r²SCAN gives AsGaLi (P63/mmc, hexagonal) a theoretical Eg of 0.00 eV.

GGA-PBEsol gives AlGaSb2 (P-4m2, tetragonal) ((001) plane strained biaxially by +2.25%) a theoretical Eg of 0.20 eV.